Calculated properties

When hexagonal Zr₂Mn₃P (P6₃/mmc, No. 194) (double counting: fixed, kelvin: 600) is calculated with PBEsol+DMFT at 600 K with a fixed double counting, paramagnetic, the paramagnetic DMFT band gap is 0.0 eV, the correlation-induced mass enhancement calculated with DMFT is 3.1, the DMFT electronic specific heat coefficient per formula unit is 84.1 mJ/(mol K²), the maximum persistent local magnetic moment along one axis in the paramagnetic state (DMFT) is 1.6 Bohr magnetons and the highest DMFT-calculated instantaneous local moment along the quantization axis is 2.53 Bohr magnetons.
We ran PBEsol+DMFT at 600 K, paramagnetic on rhombohedral KTiO₂ (R3̄m, No. 166) (double counting: following, kelvin: 600) and found that its paramagnetic DMFT band gap is 0.0 eV, its correlation-induced mass enhancement calculated with DMFT is 2.5, its DMFT electronic specific heat coefficient per formula unit is 18.0 mJ/(mol K²), its maximum persistent local magnetic moment along one axis in the paramagnetic state (DMFT) is 0.6 Bohr magnetons and its highest DMFT-calculated instantaneous local moment along the quantization axis is 1.34 Bohr magnetons.
When KFeNiAs2 (P4/nmm) (double counting: fixed, kelvin: 600) is calculated with PBEsol+DMFT at 600 K with a fixed double counting, paramagnetic, the paramagnetic DMFT band gap is 0.0 eV, the correlation-induced mass enhancement calculated with DMFT is 2.5, the DMFT electronic specific heat coefficient per formula unit is 32.7 mJ/(mol K²), the maximum persistent local magnetic moment along one axis in the paramagnetic state (DMFT) is 1.5 Bohr magnetons and the highest DMFT-calculated instantaneous local moment along the quantization axis is 2.25 Bohr magnetons.
We ran PBEsol+DMFT at 600 K with a fixed double counting, paramagnetic on orthorhombic TaMnP (Pnma, No. 62) (double counting: fixed, kelvin: 600) and found that its paramagnetic DMFT band gap is 0.0 eV, its correlation-induced mass enhancement calculated with DMFT is 2.8, its DMFT electronic specific heat coefficient per formula unit is 36.0 mJ/(mol K²), its maximum persistent local magnetic moment along one axis in the paramagnetic state (DMFT) is 1.3 Bohr magnetons and its highest DMFT-calculated instantaneous local moment along the quantization axis is 2.23 Bohr magnetons.